{"formula": "orthorhombic TeF₄", "sg": "C222₁, No. 20", "case": "spin-paired calculation", "experiment": "TeF4 (P212121): formation enthalpy = -1032.2 kJ/mol (298 K)", "xc": "r2SCAN+rVV10", "formation energy [eV per atom]": -2.3}